Computed values

Crystal; Symmetry; Case; Functional; Remark; Result
SnTe0.733Sb0.267; Fm-3m; chemically disordered alloy; r2SCAN+rVV10; -; "mixing energy 17.7 meV/atom; interaction parameter 0.181 eV per shared site; density 6.67 g/cm³; volume above Vegard's law -1.0 %"
IrSbS0.25Te0.75; P213; random alloy; r2SCAN; -; "mixing energy 37.9 meV/atom; interaction parameter 0.607 eV per shared site; density 10.75 g/cm³; volume above Vegard's law 0.6 %"
Ti2Al0.5Sn0.5C; P63/mmc; chemically disordered alloy; r2SCAN; -; "mixing energy -25.9 meV/atom; interaction parameter -0.415 eV per shared site; density 5.24 g/cm³; volume above Vegard's law -0.4 %"
Pb0.873Sn0.127S; Fm-3m; chemically disordered alloy; r2SCAN+rVV10; -; "mixing energy 1.9 meV/atom; interaction parameter 0.035 eV per shared site; density 7.28 g/cm³; volume above Vegard's law 0.2 %"
Cd0.75Ag0.25S; P63mc; chemically disordered alloy; r2SCAN+rVV10; -; "mixing energy 36.2 meV/atom; interaction parameter 0.386 eV per shared site; net spin moment 0.00 μB/atom; density 4.88 g/cm³; volume above Vegard's law 0.4 %"
HgMgTe (37.1% Hg); F-43m; chemically disordered alloy; r2SCAN+rVV10; -; "mixing energy 10.8 meV/atom; interaction parameter 0.092 eV per shared site; density 5.33 g/cm³; volume above Vegard's law -0.1 %"
CuIn0.875Ga0.125Se2; I-42d; random alloy; r2SCAN; -; "mixing energy 2.5 meV/atom; interaction parameter 0.091 eV per shared site; density 5.67 g/cm³; volume above Vegard's law 0.0 %"
ZnSe0.964O0.036; F-43m; chemically disordered alloy; r2SCAN; -; "mixing energy 17.4 meV/atom; interaction parameter 0.992 eV per shared site; density 5.31 g/cm³; volume above Vegard's law -0.2 %"
LaIn0.25Sc0.75O3; Pnma; chemically disordered alloy; r2SCAN; -; "mixing energy 0.9 meV/atom; interaction parameter 0.023 eV per shared site; density 6.13 g/cm³; volume above Vegard's law 0.0 %"
AlScN (75% Al); P63mc; chemically disordered alloy; r2SCAN; -; "mixing energy 96.3 meV/atom; interaction parameter 1.027 eV per shared site; density 3.35 g/cm³; volume above Vegard's law 0.9 %"
MoSe1.857O0.143; R3m; random alloy; r2SCAN+rVV10; -; "mixing energy 25.6 meV/atom; interaction parameter 0.579 eV per shared site; density 6.68 g/cm³; volume above Vegard's law 2.3 %"
Zn(Ta0.75Sb0.25)2O6; P42/mnm; chemically disordered alloy; r2SCAN; -; "mixing energy 2.8 meV/atom; interaction parameter 0.068 eV per shared site; density 7.95 g/cm³; volume above Vegard's law 0.2 %"
Sr2Mo0.25Ru0.75O4; I4/mmm; chemically disordered alloy; r2SCAN+U; One of its two starts of the spins gave no result, and may have been far lower, so its energies are only upper limits; "mixing energy -8.3 meV/atom; interaction parameter -0.312 eV per shared site; net spin moment 0.18 μB/atom; density 5.82 g/cm³; volume above Vegard's law -0.3 %"
(Y0.625Ca0.375)2Ru2O7; Fd-3m; chemically disordered alloy; r2SCAN; -; "mixing energy -23.0 meV/atom; interaction parameter -0.540 eV per shared site; density 5.76 g/cm³; volume above Vegard's law 0.0 %"
AgAl(Te0.75S0.25)2; I-42d; chemically disordered alloy; r2SCAN+rVV10; -; "mixing energy 27.2 meV/atom; interaction parameter 0.290 eV per shared site; density 5.15 g/cm³; volume above Vegard's law -0.4 %"
GdTi0.5Mn0.5O3; Pnma; random alloy; r2SCAN+U; -; "mixing energy -61.6 meV/atom; interaction parameter -1.232 eV per shared site; net spin moment 0.90 μB/atom; density 7.07 g/cm³; volume above Vegard's law 2.4 %"